Simulation summary

Q: What does r²SCAN give for ScRu$_2$In (Fm-3m, No. 225)?
A: The cell volume is 262.6 Å³ and the number of formula units Z is 4.

Task: estimate the PBEsol result for Ag$_2$TlSe$_2$ (I4/mmm, No. 139).
Answer: cell volume (Z = 2) 229.9 Å³

Q: What does PBE give for Fe4Co3Ni (Cmmm)?
A: The cell volume is 183.8 Å³, the number of atoms in the cell is 16 and the volume per atom is 11.49 Å³.

Q: What does optB86b-vdW give for KNaAl$_2$Ge$_2$ (P4mm, No. 99)?
A: The cell volume is 142.6 Å³ and the number of formula units Z is 1.